DFT results

Calculations on MnRuBr<sub>6</sub> (C2/m) with r2SCAN+rVV10 yield a unit cell volume of 434.8 Å³ and a number of formula units Z of 2.
With r²SCAN, we obtain for SrCaTi<sub>2</sub>O<sub>6</sub> (Pmn2<sub>1</sub>) a unit cell volume of 231.6 Å³, a number of formula units Z of 2 and a volume per atom of 11.58 Å³.
With PBEsol, we obtain for Co<sub>2</sub>FeB<sub>2</sub> (P4/mbm) a unit cell volume of 81.90 Å³ and a number of formula units Z of 2.
With r²SCAN, we obtain for LuMnP (Pnma) a unit cell volume of 198.5 Å³ and a number of atoms in the cell of 12.
With r²SCAN, we obtain for TiNi<sub>5</sub>Cu<sub>10</sub> (Cmmm) a unit cell volume of 364.5 Å³ and a number of formula units Z of 2.
With PBE, we obtain for PdPtGeSi (Pmn2<sub>1</sub>) a unit cell volume of 127.6 Å³, a number of formula units Z of 2 and a volume per atom of 15.95 Å³.
With PET-OMAD-S (machine-learned potential), we obtain for GeSi<sub>11</sub> (Pmm2) a unit cell volume (12 atoms) of 242.7 Å³ and a volume per atom of 20.23 Å³.
With r²SCAN, we obtain for Ba35GdGe16O4 (Pm, #6) a unit cell volume of 2021 Å³ and a number of atoms in the cell of 56.
With rev-vdW-DF2, we obtain for AuZn<sub>2</sub>AlTe<sub>4</sub> (I-42m) a unit cell volume of 482.6 Å³ and a number of atoms in the cell of 16.
Calculations on LiIn<sub>2</sub>AsSe<sub>2</sub> (I-4m2) with r2SCAN+rVV10 yield a unit cell volume of 318.5 Å³ and a number of formula units Z of 2.
Calculations on TlBiSe2 (R-3m) with r2SCAN+rVV10 yield a unit cell volume (hexagonal axes, Z = 6) of 727.4 Å³.
With PET-OMat-S (machine-learned potential), we obtain for cubic BaSi<sub>2</sub> a unit cell volume (Z = 4) of 310.5 Å³.